Simulation summary

BaO₈SiV₂ (C2/m)
functional: HSE06
calculated band gap: 4.58 eV

MoNb₂Zr (P4/mmm)
functional: r2SCAN
calculated band gap: 0.00 eV

In₂N₄ScY (Pmm2), uniaxial strain ∥ [001]: -2%
functional: HSE06
calculated band gap: 2.59 eV

TlHf9TaO21 (P-1)
functional: HSE06
calculated band gap: 2.91 eV